First-principles data

r2SCAN+rVV10 predicts that monoclinic KSb2 (C2/m) has a specific heat cv at 298 K of 0.259 kJ/(kg K).

HSE06 with spin–orbit coupling gives holes in monoclinic AgF6V (C2/m) a maximum power factor divided by relaxation time at 300 K of 16 ×10¹⁰ W/(m K² s), a maximum power factor divided by relaxation time at 600 K of 28 ×10¹⁰ W/(m K² s) and a maximum power factor divided by relaxation time at 900 K of 29 ×10¹⁰ W/(m K² s).

DFT (r2SCAN) gives hexagonal PSbTiZr (P6_3mc) a resistivity ρ at 300 K of 33.0 μΩ cm.

DFT (r2SCAN) gives orthorhombic BaO3Rh (Pnma) (remark: the magnetic order is undecided) a net magnetic moment μ of 0.00 μB/atom.

r2SCAN with hybrid band edges predicts that Al2Sn2O7/GaN (remark: a learned potential made the glass) has a band offset VBM(GaN) − VBM(Al2Sn2O7) of 1.28 eV.

DFT (r2SCAN) gives monoclinic BiMgO5P (P2_1/c) (remark: without LO-TO splitting) a maximum zone-center phonon frequency (no LO-TO splitting) of 1122 1/cm.

r2SCAN with HSE06 band edges predicts that a N vacancy (VN) in tetragonal AlN (P4_2/mnm) has a FWHM at 300 K of the luminescence from hole capture by a centre of charge 0 of 0.61 eV.

hybrid DFT (HSE06) predicts that hexagonal Be2O8W3 (P6_3mc) has a computed direct gap Eg^dir of 2.81 eV and a bandgap calculated with spin–orbit coupling (SOC) of 2.67 eV.

DFT (r2SCAN) gives CaMgSi2 (Pnma) an average Bader volume of Ca of 14.8 Å^3, an average Bader volume of Mg of 6.9 Å^3 and an average Bader volume of Si of 31.5 Å^3.

r2SCAN shifted to the HSE06 gap gives CsBiCr2O8 (P-3) a refractive index n (λ → ∞) of 2.06, a high-frequency dielectric constant ε∞ of 4.26, a refractive index at 589 nm of 2.18, a long-wavelength birefringence of 0.002, a refractive-index anisotropy at 589 nm of 0.031 and an Abbe number of 11.

DFT (r2SCAN) predicts that hexagonal CePdZn (P-62m) has a ΔEf of -0.67 eV/atom.

r2SCAN+U gives orthorhombic CrO4V (Imma) an energy above the hull (EAH) of 41 meV atom⁻¹ and a volumetric mass density of 4.57 g/cm3.

DFT (r2SCAN) predicts that YIn7 (Fm-3m) has a density of states at the Fermi level of 0.45 per eV per atom.

r2SCAN+U predicts that monoclinic Mo4O24P5 (Cc) has an energy separation between the spin-up and spin-down valence band maxima of 1.22 eV and an energy separation between the spin-up and spin-down conduction band minima of 0.03 eV.

hybrid DFT (HSE06) predicts that a (111) slab of cubic Cs2F6FeK (Fm-3m) (terminated by a half layer of K, with Cs beneath, from the bulk band edges) has a surface EA of 0.98 eV.

DFT (PBEsol) predicts that Cu2Ni2AsP (P4mm) (remark: without LO-TO splitting) has a maximum zone-center phonon frequency (no LO-TO splitting) of 353 1/cm.

hybrid DFT (HSE06) gives substitutional B on the Ga site (BGa) in a-Ga–O (40 at.% Ga and 60 at.% O) (remark: this method missed its lab check; a learned potential made the glass; only 3 of 6 sites gave a value) a SD of vertical charge transition level from E_VBM across defect sites (q: +1 → 0) of 0.18 eV.

HSE06 with spin–orbit coupling predicts that electron carriers in monoclinic BaF8In2 (C2/m) has an absolute Seebeck coefficient S(T = 300 K) at doping level N = 1e+18 cm⁻³ of -399 μV K⁻¹, an absolute Seebeck coefficient S(T = 300 K) at doping level N = 1e+19 cm⁻³ of -208 μV K⁻¹ and an absolute Seebeck coefficient S(T = 300 K) at doping level N = 1e+20 cm⁻³ of -66 μV K⁻¹.

DFT (r2SCAN) predicts that hexagonal Al4C2Si (P6_3/mmc) has a volume of 12.5 Å^3/atom.

r2SCAN+rVV10 gives triclinic Sr2Sn(Se4)(OH)6·6H2O (P-1) a 11 component of the elastic stiffness tensor in Voigt notation of 60.8 GPa, a 12 component of the elastic stiffness tensor in Voigt notation of 30.3 GPa, a 13 component of the elastic stiffness tensor in Voigt notation of 18.6 GPa, a 22 component of the elastic stiffness tensor in Voigt notation of 63.4 GPa, a 23 component of the elastic stiffness tensor in Voigt notation of 13.5 GPa and a 33 component of the elastic stiffness tensor in Voigt notation of 65.4 GPa.

hybrid DFT (HSE06) predicts that interstitial H in LaSbS2Br2 (P21/c) has a charge-state transition level (+/-) referenced to the VBM of 1.79 eV and a charge-state transition level (+/-) under the CBM of 1.20 eV.

DFT (r2SCAN) predicts that monoclinic CrN4NdY (P2_1/m) has a volume of 14.0 Å^3/atom.

r2SCAN+U+rVV10 predicts that triclinic Cl8Cu2MnRb (P-1) has an energy offset ΔE to the next same-spin valence band of 0.06 eV.

r2SCAN+rVV10 gives ZrB12(111) grown on Ti3AlN(111) a shortest interatomic distance across the interface of 2.27 Å.